We ran r2SCAN on O21Ru6Sr7 (R3, #146) and found that its net magnetic moment is 0.12 μB/atom.
When AlIrMnTa (F-43m, #216) (+0.75% uniaxial strain along [111]) is calculated with HSE06, the computed smallest direct gap is 1.453 eV, the energy relative to the unstrained cell is 1.010 meV/atom and the uniaxial stress, positive in tension is 3.069 GPa.
We ran r²SCAN+rVV10 on Y8C3N (R-3m) and found that its log moment slope with log volume is 1.62 and its hydrostatic bulk modulus is 68.7 GPa.
When As4CrLa2Pd3 (P-4m2, #115) is calculated with r2SCAN, the shear modulus is 35.4 GPa, the Young's modulus is 95.7 GPa, the Poisson ratio is 0.35, the density is 7.93 g/cm³, the hydrostatic bulk modulus is 107 GPa and the universal anisotropy index is 0.28.